## LaY2Pd2Al7 (space group R-3m)
DFT-r2SCAN results
unit cell volume (hexagonal axes): 697.3 Å³
number of formula units Z: 3
volume per atom: 19.37 Å³